Task: estimate the DFT-r2SCAN result for Hf₃Cu₄Ga₄ (Immm).
Answer: electrons per atom (filled shells, Hf 5d) 3.1, band centre from the Fermi level (filled shells, Hf 5d) -2.22 eV, electrons per atom (filled shells, Cu 3d) 9.7, band centre from the Fermi level (filled shells, Cu 3d) -3.43 eV, electrons per atom (filled shells, Ga 4s) 1.1 and band centre from the Fermi level (filled shells, Ga 4s) -7.04 eV